Calculated properties

r2SCAN meta-GGA gives SrPdGaGe2 (space group I-4m2) an energy above hull of 33 meV/atom, a cohesive energy of 3.87 eV/atom, a states at Fermi level of 0.27 per eV per atom, an unenhanced Sommerfeld coefficient of 3.15 mJ/(mol K²) and a density of 6.74 g/cm³.